DFT results

| compound | space group | functional | result |
|---|---|---|---|
| ordered InP0.4Sb0.6 | Imm2 | r2SCAN+D4 | unit cell volume 615.1 Å³; number of atoms in the cell 20; volume per atom 30.75 Å³ |
| GeSiB23As23 | Cm | r2SCAN+rVV10 | unit cell volume 1333 Å³; number of atoms in the cell 96; volume per atom 13.89 Å³ |
| Fe10OF19 | Amm2 | r2SCAN+U | unit cell volume 727.8 Å³; number of formula units Z 2 |
| ZrSe | P63/mmc | r²SCAN | unit cell volume (Z = 2) 79.91 Å³; volume per atom 19.98 Å³ |
| scandium zirconium titanium nitride Sc2ZrTi2N5 | R-3m | GGA-PBEsol | unit cell volume (hexagonal axes, 30 atoms) 314.1 Å³; volume per atom 10.47 Å³ |
| CoCu intermetallic | Pm-3m | MACE-MPA-0 (machine-learned potential) | unit cell volume 23.30 Å³; number of formula units Z 1 |
| germanium | P63/mmc | LDA | unit cell volume 72.14 Å³; number of atoms in the cell 4 |
| potassium copper chloride K3Cu2Cl9 | P-3m1 | r²SCAN | unit cell volume 335.7 Å³; number of atoms in the cell 14; volume per atom 23.98 Å³ |
| ZnPb3S2Se2 | Pmm2 | GGA-PBEsol | unit cell volume (8 atoms) 201.2 Å³ |
| fcc antimony | - | MACE-MPA-0 (machine-learned potential) | unit cell volume (4 atoms) 108.5 Å³ |
| potassium zinc phosphide KZnP | P4/nmm | PET-OMat-S (machine-learned potential) | unit cell volume (Z = 2) 138.4 Å³ |
| magnesium cadmium zinc telluride Mg2CdZn3Te6 | P3m1 | SCAN+rVV10 | unit cell volume 368.7 Å³; number of formula units Z 1; volume per atom 30.72 Å³ |